crystal, space group, method, result
RaThBi₂, R3̄m, r²SCAN+rVV10, Fermi-level density of states g(EF) in the presence of SOC 0.04 per eV per atom
Ca₂SnO₄, P4₂/ncm, r2SCAN, energy spacing of the two uppermost valence bands 0.00 eV